According to PET-OMat-S (machine-learned potential), Cu6In2N [Fm-3m] has a polycrystalline shear modulus in the Voigt-Reuss-Hill approximation of 25.33 GPa, a polycrystalline Young's modulus (Hill) of 70.61 GPa, a C11 of 143.4 GPa, a C12 of 94.13 GPa, a C44 of 25.81 GPa and a VRH Poisson's ratio of 0.394.
According to PBEsol, ZrRhSb [F-43m] has a polycrystalline shear modulus in the Voigt-Reuss-Hill approximation of 68.69 GPa, a polycrystalline Young's modulus (Hill) of 179.1 GPa, a C11 of 239.7 GPa, a C12 of 108.7 GPa and a C44 of 70.89 GPa.